Simulation summary

We ran r²SCAN+U on Na₂CuNiO₄ in P1̄, No. 2 and found that its E_f is -1.3 eV/atom.

When Li2PdH2 in I4/mmm is calculated with r2SCAN, the E_f is -0.5 eV/atom.

We ran PBE on Sr₃Cr₂H₂O₅ in I4/mmm, No. 139 and found that its E_f is -1.9 eV/atom.

We ran PBE on BaS₂O₇ (barium disulfate) in P1̄, No. 2 and found that its E_f is -1.8 eV/atom.

We ran r2SCAN on Sc₂B₃H in Cmcm, No. 63 and found that its E_f is -0.8 eV/atom.

When HfNbSi in P3m1, No. 156 is calculated with PET-MAD-S 1.6 (machine-learned potential), the E_f is -0.2 eV/atom.

We ran PBEsol on ordered Sc₀.₅In₀.₅N in P4̄m2, No. 115 and found that its E_f is -0.9 eV/atom.

When YBC in C2/m, No. 12 is calculated with r²SCAN+rVV10, the E_f is -0.6 eV/atom.

We ran r²SCAN+rVV10 on PrZnSb2 in P4/nmm and found that its E_f is -0.7 eV/atom.

When YWO₄ in P1̄, No. 2 is calculated with r²SCANh, the E_f is -2.9 eV/atom.

When ordered Pb₂Sn₀.₂₅Si₀.₂₅Ge₀.₅ in I4/mmm, No. 139 is calculated with r2SCAN, the E_f is 0.2 eV/atom.

When Mg(SO₃F)₂·2H₂O in P2₁/c, No. 14 is calculated with r²SCAN+rVV10, the E_f is -1.7 eV/atom.